Simulation summary

Cu3YBa6O11 in #8 by r2SCAN => net magnetic moment μ 0.0 μB per atom
LiMnInI4 in P21/m by r²SCAN+U+rVV10 => net magnetic moment μ 0.0 μB per atom
MoIn2O6 in #136 by r2SCAN => net magnetic moment μ 0.0 μB per atom
Co2FeMn2 in #166 by r2SCAN => net magnetic moment μ 0.0 μB per atom